DFT results

C17H22B10 (P-1, #2) by r2SCAN+D3(BJ) → conventional cell volume 885.6 Å³, number of formula units Z 2